First-principles data

formula, space group, theory, deformation potential Ξ of the conduction band [eV]
rhombohedral GaAlSb₂, "R3m, no. 160", "strained cells' levels (r²SCAN, without spin-orbit coupling)", 5.4